Simulation summary

| formula | space group | method | result |
|---|---|---|---|
| MoGe (molybdenum germanide) | P4/nmm | r2SCAN | volume of the unit cell (4 atoms) 60.50 Å³ |
| Na2ScSbSe2S2 | P2/m | r2SCAN | volume of the unit cell (8 atoms) 183.5 Å³ |
| LuAuAl intermetallic | P-62m | r2SCAN | volume of the unit cell 178.6 Å³; number of formula units Z 3; volume per atom 19.84 Å³ |
| Li3Mn3Sn2 | P4mm | r2SCAN | volume of the unit cell (8 atoms) 136.5 Å³ |
| Sc2OsSn | P4/mmm | r2SCAN | volume of the unit cell 79.60 Å³; number of formula units Z 1 |
| BaMgZn4Al2 intermetallic | R-3m | r2SCAN | volume of the unit cell (hexagonal axes) 498.7 Å³; number of formula units Z 3 |
| As5Cd6K3PRb3 | P31m | HSE06 | volume of the unit cell (Z = 1) 560.8 Å³ |
| Hg5S3Se2 | R-3m | PBEsol | volume of the unit cell (hexagonal axes) 641.7 Å³; number of formula units Z 3 |